formula, symmetry, case, functional, four-phonon scattering fraction for heat-carrying modes at 300 K from the Boltzmann transport equation with r2SCAN+U [%], "Λ50 (r2SCAN+U phonon BTE, 300 K) [nm]"
ScCr(BO3)2, "R-3, no. 148", temperature: 300, r2SCAN+U, 3.2, 53.3